Calculated properties

r²SCAN+rVV10 with HSE06 band edges predicts that Zr_La in rhombohedral KLaS2 (R-3m, #166) (remark: further charges may be stable) has a free-to-bound emission linewidth at room temperature (hole capture in charge state 0) of 0.37 eV.
r²SCAN with HSE06 band edges gives Tm_Mg in cubic Mg6TiO8 (Fm-3m, #225) (remark: further charges may be stable) a free-to-bound emission linewidth at room temperature (hole capture in charge state 0) of 0.58 eV.
r²SCAN+rVV10 with HSE06 band edges predicts that S vacancy in Ac3Si2S8I (C2/c) (site 8f at 0.22 0.43 0.41) (remark: further charges may be stable) has an emission linewidth at room temperature for electron capture by the +2 charge state of 0.63 eV.
r²SCAN+rVV10 with HSE06 band edges gives V_P in rhombohedral CdIn4P4Se (R3m, #160) (crystallographic site 3a located at 0, 0, 0.05) (remark: further charges may be stable) an emission linewidth at room temperature for electron capture by the +3 charge state of 0.36 eV.
r²SCAN with HSE06 band edges predicts that a Mn-on-Y substitution in Y$_3$ONS$_2$ (C2/m, no. 12) (Wyckoff position 4i (0.39, 0, 0.06)) has a free-to-bound emission linewidth at room temperature (hole capture in charge state -1) of 0.55 eV.
r²SCAN with HSE06 band edges gives S_N in trigonal Sm2O2(CN2) (P-3m1, #164) (remark: further charges may be stable) a free-to-bound emission linewidth at room temperature (hole capture in charge state 0) of 0.90 eV.
r²SCAN+rVV10 with HSE06 band edges gives N on S's site in CsKZrS3 (C2/c) (site 8f at 0.22 0.04 0.5) an emission linewidth at room temperature for electron capture by the 0 charge state of 0.51 eV.
r²SCAN with HSE06 band edges predicts that S_i in tetragonal ordered Mg0.25Zn0.75S (I-42m, #121) has an emission linewidth at room temperature for electron capture by the +1 charge state of 0.38 eV.
r²SCAN with HSE06 band edges gives Mg_In in calcite-type InBO3 (remark: further charges may be stable) an emission linewidth at room temperature for electron capture by the 0 charge state of 0.78 eV.
r²SCAN with HSE06 band edges predicts that F on O's site in La4SiO8 (Pnma) (site 8d at 0.0 0.51 0.26) has a free-to-bound emission linewidth at room temperature (hole capture in charge state 0) of 0.60 eV.
r²SCAN+rVV10 with HSE06 band edges predicts that Fe_Mg in orthorhombic Sr2MgAs2 (Cmc21, #36) has an emission linewidth at room temperature for electron capture by the +1 charge state of 0.31 eV.
DD-RSH-CAM predicts that Zr_Lu in rhombohedral Ba3Lu4O9 (R3, #146) (crystallographic site 3a located at 0, 0, 0.3) (remark: further charges may be stable) has a free-to-bound emission linewidth at room temperature (hole capture in charge state 0) of 0.55 eV.
r²SCAN with HSE06 band edges gives Ga_i in monoclinic GaVO4 (C2/m, #12) a free-to-bound emission linewidth at room temperature (hole capture in charge state +2) of 0.61 eV.
r²SCAN+rVV10 with HSE06 band edges predicts that As_i in orthorhombic Rb2Mg5As4 (Cmcm, #63) has an emission linewidth at room temperature for electron capture by the 0 charge state of 0.33 eV.
DD-RSH-CAM gives Ru_i in corundum (Al2O3) (remark: further charges may be stable) a free-to-bound emission linewidth at room temperature (hole capture in charge state +1) of 0.95 eV.
r²SCAN+rVV10 with HSE06 band edges predicts that Ga_Ge in alpha-GeSe has an emission linewidth at room temperature for electron capture by the 0 charge state of 0.31 eV.
r²SCAN with HSE06 band edges gives P on N's site in β-Ge3N4 (P63/m) (site 6h at 0.33 0.3 0.25) an emission linewidth at room temperature for electron capture by the +1 charge state of 0.58 eV.
r²SCAN with HSE06 band edges predicts that Nb_Zr in wurtsalt ZnZrN2 (remark: further charges may be stable) has a free-to-bound emission linewidth at room temperature (hole capture in charge state 0) of 0.48 eV.
r²SCAN with HSE06 band edges gives O_i in tetragonal TiSnO4 (I41md, #109) (remark: further charges may be stable) a free-to-bound emission linewidth at room temperature (hole capture in charge state -2) of 0.67 eV.
r²SCAN with HSE06 band edges gives Nb_Ti in defect spinel Zn2Ti3O8 (remark: further charges may be stable) a free-to-bound emission linewidth at room temperature (hole capture in charge state 0) of 0.61 eV.
r²SCAN with HSE06 band edges predicts that Al_Ti in monoclinic Sr2Ti3O8 (C2/m, #12) (crystallographic site 2a located at 0, 0, 0) has an emission linewidth at room temperature for electron capture by the 0 charge state of 0.81 eV.
r²SCAN with HSE06 band edges gives O_i in triclinic Mg2B2O5 (P-1, #2) an emission linewidth at room temperature for electron capture by the -1 charge state of 1.06 eV.
r²SCAN with HSE06 band edges gives V_Se in defect chalcopyrite HgAl2Se4 a free-to-bound emission linewidth at room temperature (hole capture in charge state -1) of 0.38 eV.
HSE06 hybrid DFT predicts that Se_Zn in cubic ordered ZnTe0.125Se0.875 (F-43m, #216) (atomic position 16e: 0.13, 0.13, 0.13) (remark: further charges may be stable) has an emission linewidth at room temperature for electron capture by the +1 charge state of 0.43 eV.